First-principles data

(H₃O)CaF₃ (space group R3c)
functional: DFT-PBE
net magnetic moment: 0.00 μB per formula unit

Pd5Ni (space group P-3m1)
functional: WC
net magnetic moment: 2.34 μB per formula unit

Ta₃Se (space group P4/nmm)
functional: r²SCAN+rVV10
net magnetic moment: 0.00 μB per formula unit

double perovskite MgNd₂TiO₆
functional: DFT-PBEsol
remark: other calculations of this phase find no net moment
net magnetic moment: 6.0 μB per formula unit

MgPdAs (space group F4̄3m)
functional: DFT (r2SCAN)
net magnetic moment: 0.00 μB per formula unit

Mn₆Co₂CN (space group P4/mmm)
functional: revPBE
remark: another spin order may be lower
net magnetic moment: 19.13 μB per formula unit

gamma′-Ni3Al (space group Pm-3m)
functional: PBEsol+SOC
net magnetic moment: 0.67 μB per formula unit

Fe2B (space group I4/mcm)
functional: DFT (r2SCAN)
net magnetic moment: 4.43 μB per formula unit

Fe₂TlSe₂ (space group I4/mmm)
functional: WC
net magnetic moment: 5.51 μB per formula unit

Na₆Mn₂AlO₃F₇ (space group P3m1)
functional: r²SCAN+U
net magnetic moment: 0.00 μB per formula unit

Pd₂Hg (space group Pnma)
functional: r²SCAN+rVV10
net magnetic moment: 0.00 μB per formula unit

RbCd₄As₃ (space group P4/mmm)
functional: DFT (r2SCAN)
net magnetic moment: 0.00 μB per formula unit

BeVO2(AsO4) (space group P1)
functional: DFT (r2SCAN)
net magnetic moment: 0.00 μB per formula unit

MnFe₁₄Al (space group Cmmm)
functional: DFT-PBEsol
net magnetic moment: 30.11 μB per formula unit

Mo2MnVPt4 (space group Cmmm)
functional: BLYP+SOC
remark: another spin order may be lower
net magnetic moment: 2.35 μB per formula unit

MgCoS2 (space group P63/mmc)
functional: r²SCAN+rVV10
net magnetic moment: 0.00 μB per formula unit